* Au3GaAl2 [P21/m, No. 11]: r2SCAN meta-GGA M_tot 0.00 μB per formula unit
* CsBaBi2 [Pmmm]: r2SCAN meta-GGA total magnetic moment per formula unit 0.00 μB
* Ta2NbO8 [P1, No. 1]: r2SCAN meta-GGA total spin moment per formula unit 0.00 μB
* Sr8MgMn6O20 [P1, No. 1]: r2SCAN+U magnetic moment 0.00 μB per formula unit
* K2GeH2 [P21/m, No. 11]: r2SCAN meta-GGA net moment per formula unit 0.00 μB
* Ir2Pt7B [P-6m2, No. 187]: r2SCAN meta-GGA total magnetic moment per formula unit 0.00 μB
* VBr3 [R-3]: optB88-vdW total magnetic moment 2.0 μB/formula unit
* RbEr2CuS4 [Cmcm, No. 63]: r2SCAN meta-GGA (remark: 4f moments left out) magnetic moment per formula unit 0.00 μB
* Ba2ThO4 [Pbca, No. 61]: r2SCAN meta-GGA net moment per formula unit 0.00 μB
* neptunium tetrabromide (NpBr4) [I41/amd, No. 141]: sX-LDA (remark: another spin order may be lower) total spin moment per formula unit 3.0 μB
* CaBiI3 [C2/m, No. 12]: r2SCAN+rVV10 total spin moment 0.00 μB/formula unit
* Y2BiO2 [I4/mmm, No. 139]: DFT (PBEsol) net magnetic moment 0.00 μB per formula unit
* NaIn4Br5 [Cmcm, No. 63]: r2SCAN+rVV10 total spin moment 0.00 μB/formula unit
* Mn4FeNi5 [C2/m, No. 12]: r2SCAN meta-GGA (remark: another spin order may be lower) total magnetic moment per formula unit 22.90 μB
* AuSeO3 [P-1]: vdW-DF3-opt2 total spin moment 0.00 μB per formula unit
* Ir11Pt2CdSn12Bi2 [P-3m1]: r2SCAN meta-GGA magnetic moment 0.00 μB/formula unit